Hg₂MgSe₄Zn (space group I-4, #82), temperature: 300, mass of: Hg, mass: 112.4 / Boltzmann equation in r2SCAN+rVV10, with Hg's mass set to 112.4 / share of the lattice thermal conductivity that is tunnelling between modes at 300 K by the Boltzmann equation in r2SCAN, with one element's mass changed: 15.00 % / share of the heat-carrying phonons' scattering that is by four-phonon collisions at 300 K by the Boltzmann equation in r2SCAN, with one element's mass changed: 35.0 % / free path beyond which half of the heat is carried at 300 K by the Boltzmann equation in r2SCAN, with one element's mass changed: 12.4 nm / lattice thermal conductivity along a at 300 K by the Boltzmann equation in r2SCAN, with one element's mass changed: 0.86 W/(m K) / lattice thermal conductivity along b at 300 K by the Boltzmann equation in r2SCAN, with one element's mass changed: 0.86 W/(m K) / lattice thermal conductivity along c at 300 K by the Boltzmann equation in r2SCAN, with one element's mass changed: 1.01 W/(m K)